Computed values

According to r2SCAN, the (110) facet of AgBi₃O₆ (P2/m, #10) (O termination above O and O, from the bulk band edges) has a CBM depth below vacuum of 5.0 eV. According to HSE06, the Zr 3d5/2 core level of Zr₃SnO₈ (P4̄3m, #215) has a binding energy with respect to the top of the valence band of 178.06 eV. According to MS1, a sheet of PtSSe (R3̄m, #166) (1-layer) (remark: doubtful) has a VBM depth below vacuum of 5.7 eV. According to HSE06, SmHoBr3 (C2/m) (remark: 4f levels left out) has a theoretical minimum direct energy gap of 1.24 eV. According to r2SCAN and HSE06, Cu₂O(SO₄) (C2/m, #12) has an ε_inf of 3.21, a lattice contribution to the permittivity ε_latt of 5.76, a refractive index n of 1.79, a refractive index anisotropy (Δn) of 0.130, an electronic zero-frequency reflectivity R(0) of 0.080 and an electronic polarizability volume of 9.65 Å³ per formula unit. As measured, Cu2O(SO4) (C2/m) has a refractive index of 1.715 (dolerophanite, at 589 nm, least principal value). According to a dielectric-dependent hybrid + spin-orbit coupling, Sr₀.₅Pb₀.₅SnO₃/SrZr₀.₅Ti₀.₅O₃ on a (001) SrZr₀.₅Ti₀.₅O₃ substrate has a valence band discontinuity ΔE_v (positive if higher in the first layer) of 0.675 eV, a theoretical band gap E_g of the first layer of 3.359 eV and a theoretical band gap E_g of the second layer of 4.598 eV. According to r2SCAN, Sc₁₂PdIn₃ (P4/mmm, #123) has an ω_p of 1.88 eV, a Fermi velocity v_F (rms) of 1.95 ×10⁵ m/s, a ρ_0λ product of 30.4 ×10⁻¹⁶ Ω m², a lowest plasma frequency ω_p of 1.75 eV, an ω_p,max of 2.11 eV and a resistivity scaling figure of merit ρλ for the best axis of 26.8 ×10⁻¹⁶ Ω m². At the r2SCAN+rVV10 level, V₂O₅ (Fdd2, #43) shows a net spin moment of 0.0 Bohr magnetons per atom.